Simulation summary

When Zn3Hg2SeTe4 in R3m is calculated with r²SCAN, the volume of the conventional unit cell (hexagonal axes, 30 atoms) is 901.8 Å³ and the volume per atom is 30.06 Å³. When the magnesium tin zinc oxide MgSn2ZnO4 in P4mm is calculated with rev-vdW-DF2, the cell volume (8 atoms) is 141.0 Å³ and the volume per atom is 17.63 Å³. When In4CdAs4S in R3m is calculated with PET-OMat-S+D3(BJ) (machine-learned potential), the unit-cell volume (hexagonal axes, Z = 3) is 839.8 Å³. We ran r²SCAN on the copper gallium aluminum oxide Cu2GaAlO4 in C2/m and found that its volume of the unit cell (16 atoms) is 167.1 Å³. We ran r²SCAN on the Ni-Pt compound NiPt2 in Cmmm (remark: doubtful: two programs disagree under PBEsol) and found that its unit cell volume (12 atoms) is 167.7 Å³. We ran r²SCAN on the tin molybdenum oxide Sn2MoO6 in P42/mnm and found that its unit cell volume (18 atoms) is 214.6 Å³ and its volume per atom is 11.92 Å³. When C5H4Br13Cu5N in P-1 is calculated with r2SCAN+rVV10, the volume of the unit cell (56 atoms) is 1164 Å³. When the barium strontium indium oxide Ba2SrInO in P4/mmm is calculated with MS-PBEl, the cell volume is 161.9 Å³, the number of formula units Z is 1 and the volume per atom is 32.37 Å³. We ran GGA-PBEsol on the ytterbium platinum silicide YbPt2Si2 in I4/mmm and found that its volume of the unit cell is 169.0 Å³ and its number of atoms in the cell is 10. We ran HSE on the iron indium chromium oxide FeIn2CrO6 in R3 and found that its cell volume (hexagonal axes) is 332.7 Å³ and its number of formula units Z is 3. We ran r²SCAN on Mn3B2N in Cmmm and found that its volume of the unit cell is 105.8 Å³, its number of atoms in the cell is 12 and its volume per atom is 8.820 Å³. When the Nb-Ru-Al compound NbRu4Al in F-43m is calculated with r²SCAN, the volume of the unit cell (Z = 4) is 362.5 Å³ and the volume per atom is 15.10 Å³. When AsI3 in R-3 is calculated with SevenNet-0+D3(BJ) (machine-learned potential), the cell volume (hexagonal axes, Z = 6) is 905.5 Å³. We ran GGA-PBEsol on Ag2GeO3 in Cmc21 and found that its volume of the unit cell is 335.4 Å³ and its number of formula units Z is 4. We ran GGA-PBEsol on MgSc5Se6 in C2/m and found that its conventional cell volume is 473.4 Å³ and its number of atoms in the cell is 24. When the barium magnesium tin selenide BaMgSn2Se6 in P-1 is calculated with r²SCAN, the unit-cell volume (Z = 2) is 676.4 Å³. When Zn2Ge2SbP3 in C2 is calculated with r2SCAN+rVV10, the unit-cell volume is 345.1 Å³, the number of formula units Z is 2 and the volume per atom is 21.57 Å³. We ran r²SCAN on the Rh-Ir compound RhIr4 in I4/m and found that its unit cell volume is 141.0 Å³ and its number of formula units Z is 2. When CdHg3ZnSTe4 in Cm is calculated with Stillinger-Weber (force field), the volume of the conventional unit cell is 612.4 Å³ and the number of formula units Z is 2. When AgAl5 in C2/m is calculated with GGA-PBE, the conventional cell volume (Z = 2) is 200.8 Å³. We ran PET-OMat-S (machine-learned potential) on MgZn2-type ZrRe2 and found that its unit cell volume (Z = 4) is 211.3 Å³. When the lithium silver gallium telluride LiAgGa2Te4 in I-4 is calculated with r2SCAN+rVV10, the conventional cell volume is 475.8 Å³ and the number of atoms in the cell is 16. When fluorite-type Al2Cu is calculated with MS2, the conventional cell volume (Z = 4) is 188.9 Å³ and the volume per atom is 15.74 Å³. When YCo2SiAs in I4mm is calculated with HISS, the cell volume V is 149.0 Å³, the number of atoms in the cell is 10 and the volume per atom is 14.90 Å³.